Calculated properties

compound  symmetry  method  remark  ΔE relative to the P4/mmm ordered structure (100% unlike pairs) [meV atom⁻¹]
TiRh4Zn2Ge  I4mm  vdW-DF-cx  doubtful: it includes the strain energy of another functional's geometry  -5.680